Calculations on Ce₂Mn₃Cu₉P₇ (space group P6̄) with r²SCAN yield an energy above hull of 10 meV/atom, a cohesive energy of 4.21 eV/atom, a states at Fermi level of 0.10 per eV per atom, an unenhanced Sommerfeld coefficient of 4.8 mJ/(mol K²) and a density of 6.68 g/cm³.